Computed values

Sn in I4/mmm | r²SCAN+rVV10 | conventional cell volume (4 atoms): 121.3 Å³